DFT results

D022 vanadium trialuminide (VAl3)
functional: r2SCAN
phonon entropy at 50 K: 1.6 J/(mol K)
phonon entropy at 100 K: 12.8 J/(mol K)
phonon entropy at 200 K: 48.8 J/(mol K)
phonon entropy at 298 K: 80.0 J/(mol K)
phonon entropy at 600 K: 144.0 J/(mol K)
phonon entropy at 1000 K: 193.6 J/(mol K)

CuScSnS$_{4}$ [No. 74]
functional: r2SCAN
phonon entropy at 50 K: 18.9 J/(mol K)
phonon entropy at 100 K: 63.0 J/(mol K)
phonon entropy at 200 K: 145.6 J/(mol K)
phonon entropy at 298 K: 205.8 J/(mol K)
phonon entropy at 600 K: 322.0 J/(mol K)
phonon entropy at 1000 K: 409.5 J/(mol K)

LiLaS$_{2}$ [No. 14]
functional: r2SCAN
phonon entropy at 50 K: 10.0 J/(mol K)
phonon entropy at 100 K: 35.2 J/(mol K)
phonon entropy at 200 K: 82.4 J/(mol K)
phonon entropy at 298 K: 116.4 J/(mol K)
phonon entropy at 600 K: 182.4 J/(mol K)
phonon entropy at 1000 K: 232.4 J/(mol K)

K$_{2}$Hf$_{2}$O$_{5}$ [No. 52]
functional: r2SCAN
phonon entropy at 50 K: 21.6 J/(mol K)
phonon entropy at 100 K: 67.5 J/(mol K)
phonon entropy at 200 K: 153.9 J/(mol K)
phonon entropy at 298 K: 221.4 J/(mol K)
phonon entropy at 600 K: 361.8 J/(mol K)
phonon entropy at 1000 K: 472.5 J/(mol K)

CsInP2O7 [P21/c]
functional: r2SCAN
phonon entropy at 50 K: 28 J/(mol K)
phonon entropy at 100 K: 75 J/(mol K)
phonon entropy at 200 K: 158 J/(mol K)
phonon entropy at 298 K: 226 J/(mol K)
phonon entropy at 600 K: 374 J/(mol K)
phonon entropy at 1000 K: 502 J/(mol K)

ZrIrBi [F-43m]
functional: r2SCAN
phonon entropy at 50 K: 12.6 J/(mol K)
phonon entropy at 100 K: 40.5 J/(mol K)
phonon entropy at 200 K: 83.7 J/(mol K)
phonon entropy at 298 K: 111.6 J/(mol K)
phonon entropy at 600 K: 162.9 J/(mol K)
phonon entropy at 1000 K: 201.0 J/(mol K)

Ba$_{3}$HfSn$_{2}$O$_{9}$ [No. 164]
functional: r2SCAN
phonon entropy at 50 K: 27 J/(mol K)
phonon entropy at 100 K: 102 J/(mol K)
phonon entropy at 200 K: 248 J/(mol K)
phonon entropy at 298 K: 362 J/(mol K)
phonon entropy at 600 K: 596 J/(mol K)
phonon entropy at 1000 K: 780 J/(mol K)

Ca$_{2}$NiCoSi$_{4}$O$_{12}$ [No. 5]
functional: r²SCAN+U
phonon entropy at 50 K: 12 J/(mol K)
phonon entropy at 100 K: 60 J/(mol K)
phonon entropy at 200 K: 190 J/(mol K)
phonon entropy at 298 K: 308 J/(mol K)
phonon entropy at 600 K: 582 J/(mol K)
phonon entropy at 1000 K: 816 J/(mol K)

ordered ZnTe$_{0.5}$Se$_{0.5}$ [No. 160]
functional: r²SCAN+rVV10
phonon entropy at 50 K: 11.4 J/(mol K)
phonon entropy at 100 K: 30.0 J/(mol K)
phonon entropy at 200 K: 58.4 J/(mol K)
phonon entropy at 298 K: 77.0 J/(mol K)
phonon entropy at 600 K: 111.0 J/(mol K)
phonon entropy at 1000 K: 136.4 J/(mol K)

TiW3 [Fm-3m]
functional: r2SCAN
phonon entropy at 50 K: 8.8 J/(mol K)
phonon entropy at 100 K: 37.2 J/(mol K)
phonon entropy at 200 K: 88.8 J/(mol K)
phonon entropy at 298 K: 124.8 J/(mol K)
phonon entropy at 600 K: 192.0 J/(mol K)
phonon entropy at 1000 K: 242.4 J/(mol K)

ordered Hg$_{0.5}$Cd$_{0.5}$Te [No. 31]
functional: r²SCAN+rVV10
phonon entropy at 50 K: 28.2 J/(mol K)
phonon entropy at 100 K: 53.2 J/(mol K)
phonon entropy at 200 K: 84.6 J/(mol K)
phonon entropy at 298 K: 103.8 J/(mol K)
phonon entropy at 600 K: 138.4 J/(mol K)
phonon entropy at 1000 K: 163.8 J/(mol K)

ordered ZrTe$_{0.5}$S$_{1.5}$ [No. 12]
functional: r²SCAN+rVV10
phonon entropy at 50 K: 10.5 J/(mol K)
phonon entropy at 100 K: 30.9 J/(mol K)
phonon entropy at 200 K: 68.1 J/(mol K)
phonon entropy at 298 K: 94.5 J/(mol K)
phonon entropy at 600 K: 144.3 J/(mol K)
phonon entropy at 1000 K: 182.1 J/(mol K)

Ba2CaCrO6 [Fm-3m]
functional: r2SCAN
phonon entropy at 50 K: 24 J/(mol K)
phonon entropy at 100 K: 77 J/(mol K)
phonon entropy at 200 K: 174 J/(mol K)
phonon entropy at 298 K: 250 J/(mol K)
phonon entropy at 600 K: 407 J/(mol K)
phonon entropy at 1000 K: 530 J/(mol K)

Ho$_{3}$CuSiS$_{7}$ [No. 173]
functional: r2SCAN
phonon entropy at 50 K: 36 J/(mol K)
phonon entropy at 100 K: 114 J/(mol K)
phonon entropy at 200 K: 252 J/(mol K)
phonon entropy at 298 K: 353 J/(mol K)
phonon entropy at 600 K: 548 J/(mol K)
phonon entropy at 1000 K: 698 J/(mol K)

SrMgVF$_{6}$ [No. 163]
functional: r²SCAN+U
phonon entropy at 50 K: 17.1 J/(mol K)
phonon entropy at 100 K: 59.4 J/(mol K)
phonon entropy at 200 K: 146.7 J/(mol K)
phonon entropy at 298 K: 217.8 J/(mol K)
phonon entropy at 600 K: 360.9 J/(mol K)
phonon entropy at 1000 K: 472.5 J/(mol K)

SrDy$_{2}$S$_{4}$ [No. 62]
functional: r2SCAN
phonon entropy at 50 K: 25.9 J/(mol K)
phonon entropy at 100 K: 79.8 J/(mol K)
phonon entropy at 200 K: 170.1 J/(mol K)
phonon entropy at 298 K: 233.1 J/(mol K)
phonon entropy at 600 K: 350.7 J/(mol K)
phonon entropy at 1000 K: 438.9 J/(mol K)

Pb$_{2}$HgCrO$_{6}$ [No. 2]
functional: r²SCAN+rVV10
phonon entropy at 50 K: 52 J/(mol K)
phonon entropy at 100 K: 119 J/(mol K)
phonon entropy at 200 K: 221 J/(mol K)
phonon entropy at 298 K: 295 J/(mol K)
phonon entropy at 600 K: 447 J/(mol K)
phonon entropy at 1000 K: 568 J/(mol K)

anti-bixbyite calcium nitride (Ca3N2)
functional: r2SCAN
phonon entropy at 50 K: 4.5 J/(mol K)
phonon entropy at 100 K: 24.0 J/(mol K)
phonon entropy at 200 K: 72.0 J/(mol K)
phonon entropy at 298 K: 112.0 J/(mol K)
phonon entropy at 600 K: 192.0 J/(mol K)
phonon entropy at 1000 K: 254.0 J/(mol K)
measured: standard entropy 100 J/(mol K) (298 K)

MgSiTeO$_{6}$ [No. 163]
functional: r2SCAN
phonon entropy at 50 K: 3.6 J/(mol K)
phonon entropy at 100 K: 18.9 J/(mol K)
phonon entropy at 200 K: 66.6 J/(mol K)
phonon entropy at 298 K: 117.0 J/(mol K)
phonon entropy at 600 K: 240.3 J/(mol K)
phonon entropy at 1000 K: 346.5 J/(mol K)

Sr3Ga3NbSi2O14 [P321]
functional: r2SCAN
phonon entropy at 50 K: 32 J/(mol K)
phonon entropy at 100 K: 124 J/(mol K)
phonon entropy at 200 K: 304 J/(mol K)
phonon entropy at 298 K: 453 J/(mol K)
phonon entropy at 600 K: 784 J/(mol K)
phonon entropy at 1000 K: 1060 J/(mol K)

AgCo$_{2}$F$_{6}$ [No. 2]
functional: r²SCAN+U
phonon entropy at 50 K: 19.8 J/(mol K)
phonon entropy at 100 K: 68.4 J/(mol K)
phonon entropy at 200 K: 164.7 J/(mol K)
phonon entropy at 298 K: 238.5 J/(mol K)
phonon entropy at 600 K: 385.2 J/(mol K)
phonon entropy at 1000 K: 497.7 J/(mol K)

antiperovskite Sr$_{3}$SnO
functional: r²SCAN+rVV10
phonon entropy at 50 K: 28.0 J/(mol K)
phonon entropy at 100 K: 76.5 J/(mol K)
phonon entropy at 200 K: 146.5 J/(mol K)
phonon entropy at 298 K: 192.5 J/(mol K)
phonon entropy at 600 K: 277.5 J/(mol K)
phonon entropy at 1000 K: 340.5 J/(mol K)

rock-salt PbTe [Fm-3m]
functional: r²SCAN+rVV10
phonon entropy at 50 K: 28.2 J/(mol K)
phonon entropy at 100 K: 57.0 J/(mol K)
phonon entropy at 200 K: 89.8 J/(mol K)
phonon entropy at 298 K: 109.4 J/(mol K)
phonon entropy at 600 K: 144.2 J/(mol K)
phonon entropy at 1000 K: 169.6 J/(mol K)
measured: standard entropy 110 J/(mol K) (298 K)

Ca(NH$_{2}$)$_{2}$ (calcium amide) [No. 14]
functional: r2SCAN
phonon entropy at 50 K: 6.3 J/(mol K)
phonon entropy at 100 K: 23.8 J/(mol K)
phonon entropy at 200 K: 65.8 J/(mol K)
phonon entropy at 298 K: 101.5 J/(mol K)
phonon entropy at 600 K: 179.9 J/(mol K)
phonon entropy at 1000 K: 247.1 J/(mol K)